{"compound": "Ag₆MnCl₁₂", "space_group": "R3̄", "method": "r²SCAN+U+rVV10", "states at the Fermi level per eV per atom of its element (Ag 4d)": 0.40, "states at the Fermi level per eV per atom of its element (Mn 3d)": 0.19, "states at the Fermi level per eV per atom of its element (Cl 3p)": 0.32}
{"compound": "MgPd₂In₂", "space_group": "P4/mbm", "method": "DFT-r2SCAN", "states at the Fermi level per eV per atom of its element (Pd 4d)": 0.10, "states at the Fermi level per eV per atom of its element (In 5s)": 0.040, "states at the Fermi level per eV per atom of its element (In 5p)": 0.28}
{"compound": "Ag₂InGa₂", "space_group": "P6₃/mmc", "method": "DFT-r2SCAN", "states at the Fermi level per eV per atom of its element (Ag 4d)": 0.053, "states at the Fermi level per eV per atom of its element (In 5s)": 0.075, "states at the Fermi level per eV per atom of its element (In 5p)": 0.34, "states at the Fermi level per eV per atom of its element (Ga 4s)": 0.068, "states at the Fermi level per eV per atom of its element (Ga 4p)": 0.40}
{"compound": "Ba₅Ti₄MoO₁₅", "space_group": "Cmmm", "method": "r²SCAN+U", "states at the Fermi level per eV per atom of its element (Ba 5d)": 0.004, "states at the Fermi level per eV per atom of its element (Ti 3d)": 0.007, "states at the Fermi level per eV per atom of its element (Mo 4d)": 0.40, "states at the Fermi level per eV per atom of its element (O 2p)": 0.017}
{"compound": "Mn₂CuAu₉", "space_group": "P4/mmm", "method": "DFT-r2SCAN", "states at the Fermi level per eV per atom of its element (Mn 3d)": 0.28, "states at the Fermi level per eV per atom of its element (Cu 3d)": 0.060, "states at the Fermi level per eV per atom of its element (Au 5d)": 0.11}
{"compound": "Mg₈AuGa₂", "space_group": "C2/m", "method": "DFT-r2SCAN", "states at the Fermi level per eV per atom of its element (Au 5d)": 0.037, "states at the Fermi level per eV per atom of its element (Ga 4s)": 0.048, "states at the Fermi level per eV per atom of its element (Ga 4p)": 0.58}
{"compound": "La2Au3Sn", "space_group": "Pmm2", "method": "DFT-r2SCAN", "states at the Fermi level per eV per atom of its element (La 5d)": 0.86, "states at the Fermi level per eV per atom of its element (La 4f)": 0.11, "states at the Fermi level per eV per atom of its element (Au 5d)": 0.054, "states at the Fermi level per eV per atom of its element (Sn 5s)": 0.031, "states at the Fermi level per eV per atom of its element (Sn 5p)": 0.47}
{"compound": "CaNi3RhC", "space_group": "P6/mmm", "method": "DFT-r2SCAN", "states at the Fermi level per eV per atom of its element (Ca 3d)": 0.12, "states at the Fermi level per eV per atom of its element (Ni 3d)": 0.57, "states at the Fermi level per eV per atom of its element (Rh 4d)": 1.09, "states at the Fermi level per eV per atom of its element (C 2p)": 0.31}
{"compound": "MoNiPt₁₄", "space_group": "P4/mmm", "method": "DFT-r2SCAN", "states at the Fermi level per eV per atom of its element (Mo 4d)": 1.08, "states at the Fermi level per eV per atom of its element (Ni 3d)": 1.06, "states at the Fermi level per eV per atom of its element (Pt 5d)": 1.07}
{"compound": "TiFeCoNi", "space_group": "Pmmm", "method": "DFT-r2SCAN", "states at the Fermi level per eV per atom of its element (Ti 3d)": 0.42, "states at the Fermi level per eV per atom of its element (Fe 3d)": 0.73, "states at the Fermi level per eV per atom of its element (Co 3d)": 0.48, "states at the Fermi level per eV per atom of its element (Ni 3d)": 0.27}
{"compound": "Mg2Fe12P7", "space_group": "Pm", "method": "DFT-r2SCAN", "states at the Fermi level per eV per atom of its element (Fe 3d)": 0.57, "states at the Fermi level per eV per atom of its element (P 3p)": 0.12}
{"compound": "Y3CBiN", "space_group": "P-3m1", "method": "DFT-r2SCAN", "states at the Fermi level per eV per atom of its element (Y 4d)": 0.28, "states at the Fermi level per eV per atom of its element (C 2p)": 0.46, "states at the Fermi level per eV per atom of its element (Bi 6s)": 0.017, "states at the Fermi level per eV per atom of its element (Bi 6p)": 0.43, "states at the Fermi level per eV per atom of its element (N 2p)": 0.039}
{"compound": "InNbSeS", "space_group": "P3m1", "method": "DFT-r2SCAN", "states at the Fermi level per eV per atom of its element (In 5s)": 0.19, "states at the Fermi level per eV per atom of its element (In 5p)": 0.18, "states at the Fermi level per eV per atom of its element (Nb 4d)": 0.80, "states at the Fermi level per eV per atom of its element (Se 4p)": 0.14, "states at the Fermi level per eV per atom of its element (S 3p)": 0.16}
{"compound": "Ca2PdPt3Ga4", "space_group": "P-4m2", "method": "DFT-r2SCAN", "states at the Fermi level per eV per atom of its element (Ca 3d)": 0.40, "states at the Fermi level per eV per atom of its element (Pd 4d)": 0.29, "states at the Fermi level per eV per atom of its element (Pt 5d)": 0.28, "states at the Fermi level per eV per atom of its element (Ga 4s)": 0.066, "states at the Fermi level per eV per atom of its element (Ga 4p)": 0.51}
{"compound": "Na3PaZr2Se6", "space_group": "P-1", "method": "DFT-r2SCAN", "states at the Fermi level per eV per atom of its element (Pa 6d)": 0.28, "states at the Fermi level per eV per atom of its element (Pa 5f)": 0.92, "states at the Fermi level per eV per atom of its element (Zr 4d)": 0.65, "states at the Fermi level per eV per atom of its element (Se 4p)": 0.039}
{"compound": "Y₂Bi", "space_group": "I4/mmm", "method": "r²SCAN+rVV10", "states at the Fermi level per eV per atom of its element (Y 4d)": 1.05, "states at the Fermi level per eV per atom of its element (Bi 6s)": 0.009, "states at the Fermi level per eV per atom of its element (Bi 6p)": 0.067}